DFT results

1. CrAgGeS3 in Cmcm, #63: r2SCAN electron mass (along b) 1.2 m_e, electron mass (along c) 1.2 m_e, electron mass (along a) 1.2 m_e
2. La2N in R-3m, #166: optB86b-vdW barrier to sliding 0.36 meV/Å², barrier to sliding, at the harder gap if there are two 0.36 meV/Å²
3. Fe2AsSe3 in Pm: r2SCAN plasma frequency 1.00 eV, rms Fermi velocity 3.22 ×10⁵ m/s, resistivity times mean free path 169 ×10⁻¹⁶ Ω m², lowest plasma frequency 0.54 eV, highest plasma frequency 1.48 eV, resistivity times mean free path along best axis 88.7 ×10⁻¹⁶ Ω m²
4. HfRu2Si in Fm-3m, #225, p-type transport: HSE06 + SOC Seebeck coefficient at 300 K (doping 1e+18 per cm³) 338 μV/K, Seebeck coefficient at 300 K (doping 1e+19 per cm³) 162 μV/K, Seebeck coefficient at 300 K (doping 1e+20 per cm³) 57 μV/K
5. NiMoWB2 in Imm2, #44: r2SCAN (remark: metallic, and in good metals electrons carry most of the heat) bulk over shear modulus 1.63, longitudinal sound speed 7.17 km/s, transverse sound speed 4.16 km/s, mean sound speed 4.62 km/s, Debye temperature 634 K, minimum lattice thermal conductivity 1.8 W/(m K)
6. Ga2CaAs2 in P6_3/mmc, #194: r2SCAN bulk modulus 62 GPa
7. PtLaCa in Cmcm, #63: PBEsol lowest optical phonon at the zone centre (negative if imaginary) 38.56 cm⁻¹
8. Ba3Zn3TeO14P2 in P321, #150: GW (G₀W₀@r²SCAN) computed band gap 5.90 eV
9. Hg2Cr2O8·H2O in C2/c, #15: r²SCAN+rVV10 distance to the next valence band 0.00 eV
10. AuLa4Te2Se in P2/m, #10: r²SCAN+rVV10 field gradient Vzz (Se) 1.20 ×10²¹ V/m², field gradient's asymmetry (Se) 0.68
11. ordered Ba0.5Sr0.5S in P6_3/mmc, #194: r²SCAN+rVV10 electrons per atom (filled shells, Ba 5p) 6.0, band centre from the valence band top (filled shells, Ba 5p) -11.94 eV, electrons per atom (filled shells, S 3p) 5.5, band centre from the valence band top (filled shells, S 3p) -1.14 eV
12. AlCdSbTe in R3m, #160: r2SCAN powder d 57.9 pm/V, largest d with pump and harmonic polarised alike 86.7 pm/V, Miller ratio 0.115 pm/V
13. InAg3Ba3Te6 in Cmc2_1, #36: r²SCAN+rVV10 shear modulus 17.1 GPa, Young's modulus 44.1 GPa, Poisson ratio 0.29, density 6.27 g/cm³, hydrostatic bulk modulus 33.6 GPa, universal anisotropy index 0.39
14. Pd4Au3 in Immm: r2SCAN (remark: metallic, and in good metals electrons carry most of the heat) bulk over shear modulus 4.85, longitudinal sound speed 3.81 km/s, transverse sound speed 1.53 km/s, mean sound speed 1.74 km/s, Debye temperature 205 K, minimum lattice thermal conductivity 0.60 W/(m K)
15. SrRuRh2Ga4 in R-3m: r2SCAN quadrupole coupling size (Ru) 32.5 MHz, highest NQR line (Ru) 9.75 MHz, field gradient Vzz (Rh) -1.55 ×10²¹ V/m², field gradient's asymmetry (Rh) 0.00
16. Ca3Sb2 (calcium antimonide) in P-3m1, #164, at 300 K: r²SCAN+rVV10 lattice thermal conductivity within one 100 nm grain (a) 1.3 W/(m K), lattice thermal conductivity within one 100 nm grain (b) 1.3 W/(m K), lattice thermal conductivity within one 100 nm grain (c) 1.8 W/(m K)